DFT results

At the r²SCAN+U level, Ir1 Mn1 O6 Zn1 (space group P3̄1c, trigonal) (300 K) shows a median free path (heat carriers) of 57 nm, a median speed (heat carriers) of 3.0 km/s and a median lifetime (heat carriers) of 15 ps.
At the r2SCAN level, Al1 Ba1 Ni2 (space group Pmmn, orthorhombic) shows a states at the Fermi level per eV per atom of its element (Ba 5d) of 0.29, a states at the Fermi level per eV per atom of its element (Ni 3d) of 0.37 and a states at the Fermi level per eV per atom of its element (Al 3p) of 0.46.
According to r2SCAN, K2 O4 P1 Tl1 (space group I4̄2m, tetragonal) has a mean electron mass of 1.02 electron masses.
According to r2SCAN, Sb_Bi (8-fold site) in Bi3 Cu1 Hf2 (space group P4̄m2, tetragonal) (1-in-12 replacement) has a substitution energy of -0.7 eV.